Computed values

With r2SCAN+U, we obtain for Mn3SiO4F2 (space group Pnma, #62) (at T = 600 K) a lattice thermal conductivity within one 100 nm grain (a) of 1.5 W/(m K), a lattice thermal conductivity within one 100 nm grain (b) of 1.7 W/(m K) and a lattice thermal conductivity within one 100 nm grain (c) of 1.9 W/(m K).